r2SCAN+U gives WBO3 (P6322, no. 182) a unit cell volume of 103.7 Å³ and a number of formula units Z of 2.

r²SCAN gives BaAuZnIn (R3m) a unit cell volume (hexagonal axes) of 334.0 Å³ and a number of atoms in the cell of 12.

PET-OMAD-S (machine-learned potential) gives MgO (Fm-3m, no. 225) a conventional cell volume of 75.07 Å³ and a number of atoms in the cell of 8.

r²SCAN gives ScCo4Zn8 (I4/mmm, no. 139) a cell volume V (Z = 2) of 353.6 Å³ and a volume per atom of 13.60 Å³.

HSE06+D3(BJ) gives BiTeS2 (C2, no. 5) a unit cell volume of 452.2 Å³ and a number of atoms in the cell of 16.

BLYP predicts that B2 FeAl has a conventional cell volume of 24.38 Å³, a number of formula units Z of 1 and a volume per atom of 12.19 Å³.

PET-OMat-S (machine-learned potential) gives Li2FeCoO4 (P2/m, no. 10) a unit-cell volume of 67.15 Å³ and a number of atoms in the cell of 8.

r²SCAN predicts that BaLi2Si (P63/mmc, no. 194) has a cell volume of 194.7 Å³ and a number of formula units Z of 2.

r2SCAN+rVV10 predicts that GaHI4 (P-1, no. 2) has a volume of the conventional unit cell (Z = 2) of 423.7 Å³.

r²SCAN predicts that VNiPt4 (Cmmm) has a unit cell volume (12 atoms) of 169.3 Å³.

PET-OMat-S+D3(BJ) (machine-learned potential) gives Ag3PSe3 (R3c, no. 161) (remark: doubtful: it relaxed to a cell whose proportions differ from the given one's by over 8%) a unit cell volume (hexagonal axes) of 917.6 Å³ and a number of formula units Z of 6.

r2SCAN+rVV10 gives BaAg2ZrS4 (I222) a cell volume V of 395.7 Å³, a number of atoms in the cell of 16 and a volume per atom of 24.73 Å³.

r2SCAN+D4 gives As2S3 (C2, no. 5) a unit cell volume (Z = 4) of 488.6 Å³.

PET-OMat-S (machine-learned potential) gives Rb2TeCl3I3 (R3m, no. 160) a cell volume (hexagonal axes) of 1138 Å³, a number of atoms in the cell of 27 and a volume per atom of 42.14 Å³.

r²SCAN gives In2Ga2AlP5 (Cm, no. 8) a unit cell volume of 447.4 Å³, a number of formula units Z of 2 and a volume per atom of 22.37 Å³.

EAM (force field) gives TiCo2PtAl2 (Amm2, no. 38) (remark: doubtful: it relaxed to a cell whose proportions differ from the given one's by over 8%) a unit cell volume (Z = 2) of 172.5 Å³ and a volume per atom of 14.37 Å³.